NiAgCu2 (P4mm) by MACE-MPA-0 (machine-learned potential) => volume of the conventional unit cell (4 atoms) 53.06 Å³